Calculated properties

[HSE06+D3(BJ)] SnTaSSe3 in P3m1, strained +4.5% in shear between [11-20] and [1-100]: average DOS within approximately ±0.2 eV of the Fermi level = 0.265 states/eV per atom, ΔE vs. the undeformed cell = 7.146 meV per atom, tangential stress = 2.457 GPa
[r2SCAN+rVV10] Ra2GaGeN in P21/m: energy above the convex hull = 0.0 meV per atom, cohesive energy Ec = 3.69 eV per atom, ρ_calc = 7.08 g/cm3, spin-orbit-corrected formation energy per atom = -0.646 eV per atom
[r2SCAN] Zn2MgSc in P63/mmc: incompressibility = 72 GPa
[r2SCAN+rVV10] LaBiCl6 in C2/m: computed band gap = 4.14 eV
[LDA] Sn7C in P-43m: wavenumber of the lowest-lying optical phonon at the Brillouin zone centre (negative if imaginary) = 47.12 cm^-1
[PBEsol] Sc2PtPd in P4/mmm, neutral Pd-on-Pt antisite, 32-atom cell, from the pure elements: energy of formation = 0.65 eV
[r2SCAN+rVV10 with HSE06 band edges] R-3m RbDyS2(0001) on F-43m GaAs(111)B (remark: 4f levels left out): VBO (film − the substrate) = -2.12 eV, CBO (film − the substrate) = -0.286 eV
[r2SCAN with HSE06 band edges] SnBeAg2S4 in I-4, Co_{Sn}: zero-phonon transition energy for electron capture by the q = 0 defect = 1.27 eV, relaxation energy for electron capture in charge state 0 = 0.13 eV, photoluminescence peak energy for radiative recombination of a conduction-band electron with the defect in charge state 0 = 1.15 eV, full width at half maximum of the emission band at 300 K for electron capture at charge 0 = 0.19 eV
[HSE06] SnNa2Cs3P3 in Cmce: ε_inf = 5.66, refractive index (RI) = 2.38, optical birefringence = 0.196, normal-incidence reflectivity from ε∞ = 0.167, electronic polarizability = 40.5 Å³ per formula unit
[LDA] PbSn2Ca3Se6 in C2/m: atomic volume = 25.9 Å³/atom
[r2SCAN+rVV10] rhombohedral RbLuO2(0001) on a tetragonal ZnF2(101) substrate: work of separation per unit area = 0.33 J/m², minimum interfacial distance = 2.90 Å, potential step due to the interface dipole = -2.75 eV
[r2SCAN+rVV10] Mn2YGdCl2 in P3m1: magnetic moment = 1.17 μB per atom
[r2SCAN+rVV10] BaS3 (barium trisulfide) in P21212, (010)-oriented surface, terminated by a half layer of S, with S beneath: outward relaxation of surface S atoms relative to the slab center = -0.18 Å
[r2SCAN+rVV10] Ni11Ge2Te4 in P4mm: avg. Bader charge (Ni) = -0.02 e, avg. Bader charge (Ge) = 0.19 e, avg. Bader charge (Te) = -0.05 e
[HSE06] Li3InB2O6 in P21/c: computed minimum direct band gap = 5.46 eV, computed Eg (with SOC) = 5.47 eV
[r2SCAN with HSE06 band edges] NdB3O6 in C2/c, interstitial O, in the growth that favours it most (remark: further charges may be stable): defect formation energy E^f for a mid-gap Fermi level = -0.40 eV
[r2SCAN] LuIO3F2 in C2: valence-band separation Ev1 − Ev2 = 0.34 eV
[optB88-vdW] Hf4Ti4BiAsSb2 in Amm2 (remark: doubtful: the cell and its end members may not have kept one structure): enthalpy of mixing ΔH_mix from the I4mm end members Hf2Ti2BiSb and Hf2Ti2AsSb = 27.52 meV per atom
[r2SCAN] Mg14ZnFeO16 in P4/mmm: ⟨μ_spin(Fe)⟩ including induced moments = 3.94 Bohr magnetons
[r2SCAN] MgAg2SiS4 in I-4: static dielectric constant κ = 7.7
[HSE06] ilmenite-type magnesium metasilicate: computed band gap = 8.14 eV; vs lab value: MgSiO3 (enstatite, Pbca): band gap = 8.8 eV (300 K, normal-incidence specular reflectance)
[HSE06] AgAuZrMg in F-43m: wavenumber of the lowest-lying optical phonon at the Brillouin zone centre (negative if imaginary) = 81.92 cm^-1
[r2SCAN+rVV10] Sr2Pb3SnSe6 in C2/m: energy above the convex hull = 27 meV per atom, cohesive energy Ec = 3.93 eV per atom, ρ_calc = 6.58 g/cm3, spin-orbit-corrected formation energy per atom = -1.128 eV per atom
[r2SCAN+rVV10] R-3m HgIn(11-20) on Aea2 Si2CN4(100) (remark: this method failed a lab check: work of separation): work of separation per unit area = 0.90 J/m²
[r2SCAN+U] IrGaMnO6 in C2/c, at T = 300 K: median mean free path (MFP) of heat-conducting phonons = 62 nm, median speed of heat-carrying phonons = 3.1 km s⁻¹, median relaxation time of heat-carrying phonons = 17 ps
[r2SCAN+rVV10] C17H14NOP in P-1: electron effective mass at 5° from the b axis = 2.3 m₀, effective electron mass at 18° to the c direction = 11 m₀, electron effective mass at 11° from the normal to the bc plane = 24 m₀
[PBEsol] HgIn2SnP4 in P-42m: modulus of rigidity (G) = 31 GPa, elastic modulus (E) = 80 GPa
[r2SCAN] FeTaGe in Pnma: modulus of rigidity (G) = 86.8 GPa, elastic modulus (E) = 225 GPa, lateral contraction ratio ν = 0.30, ρ_calc = 11.8 g/cm3, bulk modulus of elasticity = 184 GPa, universal anisotropy = 0.93
[r2SCAN + spin-orbit coupling] Ga2Li2GeS6 in Fdd2, electrons as charge carriers: absolute Seebeck coefficient S(T = 600 K) at doping level N = 1e+18 cm⁻³ = -684 uV/K, absolute Seebeck coefficient S(T = 600 K) at doping level N = 1e+19 cm⁻³ = -486 uV/K, absolute Seebeck coefficient S(T = 600 K) at doping level N = 1e+20 cm⁻³ = -290 uV/K, absolute Seebeck coefficient S(T = 600 K) at doping level N = 1e+21 cm⁻³ = -102 uV/K
[r2SCAN] TiMn3N3 in Cmc21: atomic volume = 10.8 Å³/atom
[r2SCAN + spin-orbit coupling] Fr2SeBr4Cl2 in I4/mmm: spin splitting ΔEVB = 0.00 meV, valence-band linear Rashba/Dresselhaus spin-splitting coefficient = 0.00 eV Å, spin splitting of the conduction band = 0.00 meV, conduction band spin splitting parameter αc = 0.00 eV Å
[r2SCAN+rVV10] AcSeS in P21/c: computed minimum direct band gap = 1.49 eV, computed Eg (with SOC) = 0.41 eV